Calculated properties

## PdEuP in P6₃/mmc, #194
r²SCAN results
CV at 50 K: 29.4 J/(mol K)
CV at 100 K: 51.6 J/(mol K)
CV at 200 K: 66.3 J/(mol K)
CV at 298 K: 70.8 J/(mol K)
CV at 600 K: 73.8 J/(mol K)
CV at 1000 K: 74.4 J/(mol K)

## Y5Ni2Bi in I4/mcm
r²SCAN results
CV at 50 K: 96.0 J/(mol K)
CV at 100 K: 160.8 J/(mol K)
CV at 200 K: 188.8 J/(mol K)
CV at 298 K: 194.4 J/(mol K)
CV at 600 K: 198.4 J/(mol K)
CV at 1000 K: 199.2 J/(mol K)

## HfHo₂S₅ in Pnma, #62
r²SCAN results
CV at 50 K: 48.0 J/(mol K)
CV at 100 K: 108.8 J/(mol K)
CV at 200 K: 164.8 J/(mol K)
CV at 298 K: 182.4 J/(mol K)
CV at 600 K: 195.2 J/(mol K)
CV at 1000 K: 197.6 J/(mol K)

## MgSrSi₂ in Pnma, #62
r²SCAN results
CV at 50 K: 20.0 J/(mol K)
CV at 100 K: 52.4 J/(mol K)
CV at 200 K: 81.6 J/(mol K)
CV at 298 K: 90.8 J/(mol K)
CV at 600 K: 97.2 J/(mol K)
CV at 1000 K: 98.8 J/(mol K)